Simulation summary

PtNi$_{7}$Si$_{8}$ in P-1, #2; r2SCAN meta-GGA; formation energy relative to the convex hull: 6 meV/atom; cohesive energy of the solid: 5.22 eV per atom; N(E$_{F}$): 0.27 per eV per atom; bare linear specific-heat coefficient γ$_{b}$: 10.1 mJ/(mol K²); mass per unit volume: 6.99 g/cm3; formation enthalpy with spin-orbit coupling: -0.496 eV per atom
antiperovskite PtCr$_{3}$N; PBEsol+DMFT (remark: not the ground state); electronic specific heat coefficient C$_{el}$/T: 35.800 mJ/(mol K²)
HgGaSbTe in R3m, element: Hg; r2SCAN, harmonic; ratio of the frequencies just above and just below the lowest phonon gap in r2SCAN (1 for a gapless spectrum): 1.05; E$_{ZPE}$ (r2SCAN): 20.8 meV/atom; r2SCAN vibrational entropy at 298 K: 184.4 J/(mol K); mean vibration frequency of mercury atoms with the r²SCAN meta-GGA: 61 cm^-1; mercury mean force constant ⟨F⟩ calculated with r2SCAN: 68 N/m; one-dimensional root-mean-square displacement of mercury at 0 K from r2SCAN: 0.0471 angstrom
Ti$_{3}$Mg$_{2}$O$_{8}$ in C2/m, #12; r2SCAN meta-GGA; entropy of lattice vibrations at 50 K: 10 J/(mol K); entropy of lattice vibrations at 100 K: 42 J/(mol K); entropy of lattice vibrations at 200 K: 131 J/(mol K); entropy of lattice vibrations at 298 K: 216 J/(mol K); entropy of lattice vibrations at 600 K: 407 J/(mol K); entropy of lattice vibrations at 1000 K: 563 J/(mol K)